formula & symmetry & functional & result & expt. \\
\hline
orthorhombic Ce-Pt compound CePt & Cmcm & DFT (r2SCAN) & crystal density 11.5 g/cc & - \\
tetragonal Ba2CuO2Cl2 & I4/mmm & DFT (r2SCAN) & crystal density 5.243 g/cc; nearest-neighbor distance averaged over all atoms 2.537 Å; unit-cell parameter a 4.096 Å; unit-cell parameter c 16.65 Å; mean distance d_avg of the 4 nearest atoms from the Ba site 2.747 Å & - \\
tetragonal lanthanum silver silicide La5AgSi2 & I4/mcm & DFT (r2SCAN) & crystal density 5.96 g/cc & - \\
triclinic copper gallium oxide Cu5GaO4 & P1 & DFT (r2SCAN) & crystal density 6.82 g/cc; energy relative to the most stable decomposition products 36 meV per atom; energy of cohesion 4.24 eV per atom; N(EF) 0.08 per eV per atom & - \\
1T-ZrS2 & - & r2SCAN+rVV10 & crystal density 3.76 g/cc; energy relative to the most stable decomposition products -55 meV per atom; energy of cohesion 5.84 eV per atom & density = 3.82 g/cm³ (hexagonal, theoretical density), cohesive energy = 5.98 eV per atom (heats of formation) \\
rhombohedral magnesium cobalt oxide MgCo2O4 & R3m & DFT (r2SCAN) & crystal density 5.12 g/cc; energy relative to the most stable decomposition products 62 meV per atom; energy of cohesion 4.99 eV per atom & - \\
monoclinic Ca-Co-Ni compound Ca2CoNi3 & C2/m & DFT-PBEsol & crystal density 5.948 g/cc; nearest-neighbor distance averaged over all atoms 2.616 Å; unit-cell parameter a 8.564 Å; b-axis length 5.035 Å; unit-cell parameter c 4.943 Å; angle between the a and c axes of the conventional cell 124.4 deg & - \\
orthorhombic Fe-Sn compound Fe5Sn & Cmmm & DFT (r2SCAN) & crystal density 8.36 g/cc & - \\